r2SCAN+rVV10 predicts that BiPt2Te2 [P63/mmc] has a resistivity times mean free path along worst axis of 21.2 ×10⁻¹⁶ Ω m².
r²SCAN gives Ba4Pd5As5 (barium palladium arsenide) [Cmcm] a resistivity times mean free path along worst axis of 59.8 ×10⁻¹⁶ Ω m².
r²SCAN predicts that Ta2CoNi6 intermetallic [C2/m] has a resistivity times mean free path along worst axis of 27.9 ×10⁻¹⁶ Ω m².
r²SCAN predicts that LaPd4Ga8 [I4/mmm] has a resistivity times mean free path along worst axis of 23.4 ×10⁻¹⁶ Ω m².
r²SCAN predicts that NbFeB2 (niobium iron boride) [Pnma] has a resistivity times mean free path along worst axis of 33.8 ×10⁻¹⁶ Ω m².
r²SCAN predicts that ScNbC (scandium niobium carbide) [Pmmn] has a resistivity times mean free path along worst axis of 79.9 ×10⁻¹⁶ Ω m².
r²SCAN gives Sr3Al2Si4 (strontium aluminum silicide) [C2/m] a resistivity times mean free path along worst axis of 521 ×10⁻¹⁶ Ω m².
r²SCAN predicts that MnPdPt2 intermetallic [I4/mmm] has a resistivity times mean free path along worst axis of 14.0 ×10⁻¹⁶ Ω m².
r²SCAN gives NbFePt6 intermetallic [P4/mmm] a resistivity times mean free path along worst axis of 28.4 ×10⁻¹⁶ Ω m².
r²SCAN gives La2Pd4ZnGa3 intermetallic [P-4m2] a resistivity times mean free path along worst axis of 30.6 ×10⁻¹⁶ Ω m².
r²SCAN predicts that NiZr6N3 (nickel zirconium nitride) [P2_1/m] has a resistivity times mean free path along worst axis of 48.6 ×10⁻¹⁶ Ω m².
r²SCAN predicts that SrNiRh intermetallic [Imma] has a resistivity times mean free path along worst axis of 28.7 ×10⁻¹⁶ Ω m².
r²SCAN predicts that B2Fe5GeNb2 [P4/mbm] has a resistivity times mean free path along worst axis of 51.3 ×10⁻¹⁶ Ω m² and a spin polarisation of current of 1 %.
r2SCAN+U predicts that LiCuPtO4 (lithium copper platinum oxide) [Imma] has a resistivity times mean free path along worst axis of 72.7 ×10⁻¹⁶ Ω m² and a spin polarisation of current of 100 %.
r²SCAN gives Sr3Ca2Ag4 intermetallic [C2/m] a resistivity times mean free path along worst axis of 30.1 ×10⁻¹⁶ Ω m².
r²SCAN predicts that La2ZrFe9 intermetallic [R-3m] has a resistivity times mean free path along worst axis of 22.7 ×10⁻¹⁶ Ω m² and a spin polarisation of current of 13 %.
r²SCAN gives Sr3PdAu2 [Cmmm] a resistivity times mean free path along worst axis of 16.3 ×10⁻¹⁶ Ω m².
r²SCAN predicts that AuBaGeSi2Sr [Fmmm] has a resistivity times mean free path along worst axis of 157 ×10⁻¹⁶ Ω m².
r²SCAN gives ThTiSi3 (thorium titanium silicide) [P6_3/mmc] a resistivity times mean free path along worst axis of 25.5 ×10⁻¹⁶ Ω m².
r²SCAN gives NpPu2N3 [Immm] a resistivity times mean free path along worst axis of 215 ×10⁻¹⁶ Ω m².
r²SCAN predicts that Mn5Ru3 [Pmmm] has a resistivity times mean free path along worst axis of 17.1 ×10⁻¹⁶ Ω m² and a spin polarisation of current of 28 %.
r²SCAN gives Y2Cu3ZnAl4 intermetallic [P-4m2] a resistivity times mean free path along worst axis of 14.8 ×10⁻¹⁶ Ω m².
r2SCAN+rVV10 predicts that SnSbTe4 [C2/m] has a resistivity times mean free path along worst axis of 51.1 ×10⁻¹⁶ Ω m².
r²SCAN predicts that Ba2CuZn6Ga [R-3m] has a resistivity times mean free path along worst axis of 22.9 ×10⁻¹⁶ Ω m².
r²SCAN predicts that LaPd9In2 intermetallic [P4/mmm] has a resistivity times mean free path along worst axis of 24.5 ×10⁻¹⁶ Ω m².
r²SCAN predicts that ZrNi2Cu intermetallic [Pmmn] has a resistivity times mean free path along worst axis of 25.0 ×10⁻¹⁶ Ω m².
r²SCAN gives RuRhPt2 intermetallic [P4mm] a resistivity times mean free path along worst axis of 10.2 ×10⁻¹⁶ Ω m².
r²SCAN predicts that Sc2CoPdC [P4/mmm] has a resistivity times mean free path along worst axis of 16.6 ×10⁻¹⁶ Ω m².
r²SCAN predicts that SrPt2GaSn intermetallic [P2_1/m] has a resistivity times mean free path along worst axis of 23.4 ×10⁻¹⁶ Ω m².
r2SCAN+U gives AgCu2IrCl8 (silver copper iridium chloride) [P-1] a resistivity times mean free path along worst axis of 128 ×10⁻¹⁶ Ω m².
r²SCAN predicts that PaCo2Ni intermetallic [P4/mmm] has a resistivity times mean free path along worst axis of 15.6 ×10⁻¹⁶ Ω m² and a spin polarisation of current of -5 %.
r²SCAN predicts that Ba2AuIn intermetallic [P2_1/m] has a resistivity times mean free path along worst axis of 206 ×10⁻¹⁶ Ω m².